| Crystal | Space group | Functional | Result |
|---|---|---|---|
| Y2TiSnO6 | Ima2 | r2SCAN+rVV10 | conventional cell volume (Z = 4) 521.2 Å³ |
| Ta4S9Cl8 | I4mm | r2SCAN+rVV10 | conventional cell volume 1049 Å³; number of formula units Z 2 |
| Y3RuIn3Ge2 | P-62m | DFT-PBEsol | conventional cell volume 193.4 Å³; number of atoms in the cell 9 |
| Nb2WCN2 | Pm | SevenNet-l3i5 (machine-learned potential) | conventional cell volume (Z = 1) 69.78 Å³ |
| Ti2CSn MAX phase | - | DFT-PBEsol | conventional cell volume (Z = 2) 116.4 Å³ |
| titanium monosilicide | Cmcm | CHGNet 0.3.0 (machine-learned potential) | conventional cell volume (Z = 4) 118.0 Å³ |
| CuFe2Co2Ni7 | P-4m2 | DFT-PBEsol | conventional cell volume (12 atoms) 126.9 Å³; volume per atom 10.57 Å³ |
| GaAl3As4 | I-42m | DFT-PBEsol | conventional cell volume (16 atoms) 366.1 Å³; volume per atom 22.88 Å³ |